Simulation summary

Pb₂(BO₃)F [P3m1, #156]
functional: PBEsol
net magnetic moment μ: 0.00 μB/atom